VCoGe (Pnma) was studied in r²SCAN, where its distance from cobalt to the furthest atom in its first coordination sphere equals 2.898 Å. Within r²SCAN with independent particles and HSE06's gap, at 589 nm, LaBiTc2O10 (P1) (gap: HSE06, wavelength: 589, thickness: 500) is found to have a refractive index at 589 nm (for photon energies below the direct gap) of 2.27 and a birefringence at 589 nm (if below the direct band gap) of 0.047. Sn₇La₃ (No. 65) was studied in r²SCAN, where its average phonon frequency of the La atoms equals 102 cm^-1 and its average phonon frequency of the Sn atoms equals 88 cm^-1. Within GGA-PBEsol, VZrHf₂N₄ (No. 25) (constrained to the Hf₂ZrTaN₄ lattice) is found to have a DOS near EF (about ±0.2 eV) of 0.472 states/eV per atom. Within r²SCAN with HSE06 band edges, Al_Be in chalcopyrite BeSiAs₂ is found to have a (+/0) defect level above the top of the valence band of 1.62 eV and a (+/0) defect level below the bottom of the conduction band of 0.04 eV. Within r²SCAN shifted to the HSE06 gap + SOC, ordered Cs₀.₅Rb₀.₅PbSb (No. 156) is found to have a n⊥c (λ = 589 nm) of 3.96 and a c-axis refractive index at 589 nm of 2.98. Within r²SCAN, Ag4Au3Zn (C2/m) is found to have a Re εr at 633 nm wavelength of -18 and an imaginary part of the dielectric function at 633 nm of 5.5. Within r²SCAN+rVV10, C₁₄H₃₆Cd₂Cl₈N₆ (No. 2) is found to have a ⟨q_Bader⟩(N) of -1.09 e, a ⟨q_Bader⟩(H) of 0.16 e, a ⟨q_Bader⟩(Cd) of 1.14 e, a ⟨q_Bader⟩(C) of 0.30 e and a ⟨q_Bader⟩(Cl) of -0.69 e.